Crystal & Space group & Theory & Remark & Result \\
\hline
Ba5NiO2 & I4/mmm & DFT-r2SCAN & the magnetic order is undecided & net moment 0.46 μB/formula unit \\
Tl$_2$CuHgI$_6$ & No. 12 & r²SCAN+rVV10 & - & total spin moment per formula unit 0.00 μB \\
VWNb$_{2}$S$_{8}$ & No. 156 & rSCAN & another spin order may be lower & total magnetic moment 0.97 μB per formula unit \\
Ta$_2$ReNi$_2$ & No. 139 & DFT-PBE & - & total magnetic moment 0.00 μB/formula unit \\
Fe$_7$Pt$_8$Co & No. 65 & DFT-PBEsol & another spin order may be lower & total spin moment 24.67 μB/formula unit \\
GeW$_2$O$_6$ & No. 26 & DFT-r2SCAN & the magnetic order is undecided & total magnetic moment 0.41 μB per formula unit \\
NH$_4$Ga$_4$F$_{12}$ & No. 156 & DFT-r2SCAN & - & magnetic moment 0.00 μB per formula unit \\
BaFe$_2$O$_3$(OH)$_2$·9H$_2$O & No. 2 & HSE06+D3 & the magnetic order is undecided & magnetic moment 0.00 μB per formula unit \\
Hf$_3$Zr$_3$Si$_3$P$_2$Se & No. 63 & DFT-r2SCAN & - & net moment 0.00 μB/formula unit \\
Fe2TeI3 & Cm & r²SCAN+U+rVV10 & the magnetic order is undecided & total spin moment per formula unit 0.00 μB \\
Nd$_2$W$_2$O$_7$(TeO$_3$)$_2$ & No. 2 & DFT-r2SCAN & 4f moments left out & total spin moment 0.00 μB per formula unit \\
RuFe$_2$Pd & No. 123 & AM05 & doubtful & net moment per formula unit 0.00 μB \\
Ti$_4$MoC$_5$ & No. 194 & DFT-r2SCAN & - & net magnetic moment per f.u. 0.00 μB \\
AgTe & No. 63 & DFT-PBE & - & total spin moment per formula unit 0.00 μB \\
Ta$_5$Si$_3$C & No. 193 & DFT-r2SCAN & - & net magnetic moment per f.u. 0.00 μB \\
Ba$_3$Nb$_6$Si$_4$O$_{26}$ & No. 189 & DFT-r2SCAN & - & net moment per formula unit 0.00 μB \\
Na$_2$LaAlS$_4$ & No. 121 & DFT-r2SCAN & - & total magnetic moment 0.00 μB per formula unit \\
K$_5$Ir$_4$Zn$_2$As$_6$ & No. 139 & r²SCAN+rVV10 & - & magnetic moment 0.00 μB/formula unit \\
MnAl$_9$Si$_2$ & No. 164 & DFT-r2SCAN & - & net magnetic moment per f.u. 0.00 μB \\
UGeO$_4$ & No. 141 & DFT-r2SCAN & - & net moment per formula unit 0.00 μB \\
La$_2$MnAlO$_6$ & No. 123 & DFT-PBE & other calculations of this phase find no net moment & total magnetic moment 3.33 μB/formula unit \\
Cr$_3$NiAs$_4$ & No. 164 & DFT-r2SCAN & another spin order may be lower & total spin moment 10.13 μB per formula unit \\
ScV$_2$B$_4$ & No. 71 & DFT-r2SCAN & - & total spin moment per formula unit 0.00 μB \\
U$_4$ZrTi & No. 47 & DFT-PBE & - & total magnetic moment 0.00 μB/formula unit \\